DFT results

NbSbO5 (space group Cmcm) was studied in hybrid DFT (HSE06), where its lattice thermal conductivity in its best direction at 300 K by the Boltzmann equation in HSE06 equals 33.05 W/(m K).

SiO2 (space group Cmc21) was studied in DFT (r2SCAN) (remark: signs depend on the cell's orientation), where its Pockels coefficient (r13) equals -0.08 pm/V, its Pockels coefficient (r42) equals 0.08 pm/V, its Pockels coefficient (r33) equals -0.07 pm/V, its Pockels coefficient (r51) equals -0.05 pm/V and its Pockels coefficient (r23) equals 0.00 pm/V.

Ni3Pt3Al2 (space group Pmmm) was studied in DFT (r2SCAN), where its resistivity times mean free path along worst axis equals 14.8 ×10⁻¹⁶ Ω m² and its spin polarisation of current equals 3 %.

Within DFT (r2SCAN), MgZn2Ga2 (space group I4/mmm) is found to have an elastic constant (C11) of 112 GPa, an elastic constant (C12) of 61.5 GPa, an elastic constant (C13) of 26.1 GPa, an elastic constant (C33) of 178 GPa, an elastic constant (C44) of 37.8 GPa and an elastic constant (C66) of 21.1 GPa.

Within DFT (r2SCAN), TaN (space group P-62m) (at 600 K) (remark: metallic, and in good metals electrons carry most of the heat; by r2SCAN, their part is 64 W/(m K) at 300 K; the lattice part leaves out scattering by electrons, so may be too high) is found to have a lattice thermal conductivity of 74 W/(m K), an isotopically pure lattice thermal conductivity of 74 W/(m K), a lattice thermal conductivity in 100 nm grains of 34 W/(m K), a lattice thermal diffusivity of 22 mm²/s, an isochoric heat capacity of 3.31 MJ/(m³ K) and a heat capacity weighted anharmonic linewidth percent of frequency of 0.37.

Within r²SCAN, harmonic, Cd12Au7K2 (space group P-6) is found to have a top of the phonon spectrum by r2SCAN of 150 cm⁻¹, a lowest phonon among the waves that double the cell (negative if imaginary) by r2SCAN of 13 cm⁻¹, a ratio of the lowest phonon gap's upper edge to its lower (1 if there is no gap) by r2SCAN of 1, a root-mean-square displacement of Au along one axis at 0 K by r2SCAN of 0.04067 Å, a mean frequency of Au's vibrations by r2SCAN of 71 cm⁻¹ and a mean force constant of Au by r2SCAN of 74 N/m.

Within r²SCAN+rVV10, TiSnSe2Te2 (space group P3m1) (1.5 GPa) is found to have a volume of 26.2 Å³ per atom.

Ga3ZnZr2 (space group R-3m) was studied in DFT (r2SCAN), where its reflectance (450 nm) equals 51 %, its reflectance (550 nm) equals 54 %, its reflectance (633 nm) equals 54 % and its reflectance (650 nm) equals 53 %.

Within DFT (r2SCAN), SrTi(PO4)2 (space group C2/c) is found to have a vibrational free energy (50 K) of 89 meV/atom, a vibrational free energy (100 K) of 88 meV/atom, a vibrational free energy (200 K) of 80 meV/atom, a vibrational free energy (298 K) of 66 meV/atom, a vibrational free energy (600 K) of -9 meV/atom and a vibrational free energy (1000 K) of -161 meV/atom.

Within DFT (r2SCAN), PdBa2O3 (space group Immm) (remark: without LO-TO splitting) is found to have a top optical phonon of 504 cm⁻¹.

Within r²SCAN + spin-orbit coupling, n-type carriers in InAuHf (space group F-43m) (remark: The undoped crystal's own electrons and holes change the coefficient by 10 μV/K or more up to 10¹⁹ per cm³ at 600 K and up to 10²⁰ at 900 K, and the second set's often at heavier doping and lower temperature too. Those values hang on the gap, and on giving electrons and holes the same relaxation time. HSE06 gives these bands a gap of 0.51 eV) is found to have a Seebeck coefficient at 300 K (doping 1e+18 per cm³) of -505 μV/K, a Seebeck coefficient at 300 K (doping 1e+19 per cm³) of -309 μV/K, a Seebeck coefficient at 300 K (doping 1e+20 per cm³) of -132 μV/K and a Seebeck coefficient at 300 K (doping 1e+21 per cm³) of -36 μV/K.

Al3MnZrY (space group P63mc) was studied in DFT (r2SCAN), where its computed band gap equals 0.00 eV.

Within DFT (r2SCAN), In3PdMg3Ge2 (space group P-62m) is found to have a field gradient Vzz (Ge) of -4.77 ×10²¹ V/m², a field gradient's asymmetry (Ge) of 0.00, a quadrupole coupling size (Ge) of 22.6 MHz and a highest NQR line (Ge) of 3.77 MHz.

Within DFT (PBEsol), Al4SiC4 (space group P63mc) is found to have a mean electron mass of 0.32 electron masses.

a (1 0 0)-oriented V3Te4 surface (space group C2/m) (top layer a half layer of V, then Te) was studied in DFT (r2SCAN), where its surface energy equals 0.77 J/m².

CuK2Cl (space group Cmcm) was studied in DFT-LDA, where its density of states within about 0.2 eV of the Fermi level equals 0.207 states/eV per atom.

Within PBE0, BeZn2OTe2 (space group P63mc) is found to have a volume of 21.2 Å³ per atom.

AgSeO3 (space group P21/m) (+4.5% biaxial strain in the (001) plane) was studied in hybrid DFT (HSE06), where its longest distance from O to its first shell of neighbours equals 1.944 Å and its strain normal to the (001) plane equals -2.139 %.

Al2LiNaTe4 (space group I-4) was studied in r²SCAN+rVV10, where its electron density of states mass equals 0.54 m_e, its effective density of conduction states at 300 K equals 1e+19 per cm³, its distance to the next conduction band equals 0.20 eV, its hole mass equals 0.86 m_e, its hole density of states mass equals 0.86 m_e and its effective density of valence states at 300 K equals 2e+19 per cm³.

Within DFT (r2SCAN), the 99Ru Mössbauer spectrum of RuSr2KO5 (space group Immm) is found to have an isomer shift against Ru metal (Ru) of 0.02 mm/s, a quadrupole coupling (Ru) of 0.65 mm/s, a field gradient Vzz (Ru) of 8.37 ×10²¹ V/m² and a field gradient's asymmetry (Ru) of 0.33.

Al5NiCuRu3 (space group Pm) was studied in r²SCAN+rVV10 (remark: doubtful: it includes the strain energy of another functional's geometry), where its energy of mixing from Ru3Ni2Al5 and Ru3Cu2Al5 in the P2/m structure equals -3.006 meV/atom.

Te vacancy in Pb3SnTe4 (space group P4/mmm) (site 1d at 0.5 0.5 0.5, in the growth that favours it most) was studied in r²SCAN+rVV10 with HSE06 band edges (remark: further charges may be stable), where its formation energy with Fermi level at valence band top (charge +3) equals 1.69 eV, its formation energy with Fermi level at valence band top (charge +2) equals 1.14 eV, its formation energy with Fermi level at valence band top (charge +1) equals 1.46 eV and its formation energy with Fermi level at valence band top (charge 0) equals 1.70 eV.

Within r²SCAN+rVV10 and r²SCAN, BaS3 (space group P21212) (remark: signs depend on the cell's orientation) is found to have a piezoelectric strain coefficient (d14) of 3.7 pC/N, a piezoelectric strain coefficient (d25) of 2.7 pC/N and a piezoelectric strain coefficient (d36) of 0.3 pC/N.

Cu3Pt12Cr (space group P4/mmm) was studied in DFT (r2SCAN), where its shear modulus equals 81.4 GPa, its Young's modulus equals 220 GPa, its Poisson ratio equals 0.35, its density equals 18.5 g/cm³, its hydrostatic bulk modulus equals 243 GPa and its universal anisotropy index equals 0.38.

Sr7TeI12 (space group R-3) was studied in r²SCAN+rVV10, where its field gradient Vzz (Te) equals 0.40 ×10²¹ V/m² and its field gradient's asymmetry (Te) equals 0.00.

Co4SrAs12 (space group Im-3) was studied in hybrid DFT (HSE06), where its sizes of the largest moments within atomic spheres (Co) equals 0.85 μB.

a (0 1 0)-oriented Ni3La2 surface (space group Cmce) (top layer La, then Ni) was studied in DFT (r2SCAN), where its tensile surface stress averaged over directions equals 1.3 N/m.

SnZnRu4WTi (space group P4/mmm) was studied in hybrid DFT (HSE06), where its volume equals 14.5 Å³ per atom.

Within hybrid DFT (HSE06), a native O interstitial (O_i) in Ti3Ba4O10 (space group Fmm2) (remark: further charges may be stable) is found to have a transition level above valence band (+2/0) of 0.36 eV, a transition level below conduction band (+2/0) of 3.49 eV, a transition level above valence band (0/-2) of 2.34 eV and a transition level below conduction band (0/-2) of 1.50 eV.

C10H8BrN3O2 (space group P21/m) (under biaxial strain of +1% in the (001) plane) was studied in EV93 (remark: doubtful: the k-points may have missed a band edge, or a crossing of bands), where its hole mass (harmonic mean over directions) equals 6.225 m_e.

BaCuPO4F (space group P212121) was studied in DFT (r2SCAN), where its bulk over shear modulus equals 2.21, its longitudinal sound speed equals 5.21 km/s, its transverse sound speed equals 2.77 km/s, its mean sound speed equals 3.09 km/s, its Debye temperature equals 391 K and its minimum lattice thermal conductivity equals 1.1 W/(m K).

In the lab, CuSeO4·H2O (P-1) shows a refractive index of 1.708 (at 589 nm, least principal value). Within hybrid DFT (HSE06), CuSeO4·H2O (space group P-1) is found to have an electronic permittivity of 2.97, a refractive index of 1.72, a birefringence of 0.150, a reflectance below the gap of 0.071 and an electronic polarisability of 9.14 Å³ per formula unit.